Calculated properties

compound	symmetry	functional	total spin moment per formula unit [μB]
Au<sub>4</sub>Ga<sub>4</sub>Na	I422	r2SCAN	0.00
K<sub>3</sub>NiOTe	P2<sub>1</sub>/m	r2SCAN	0.00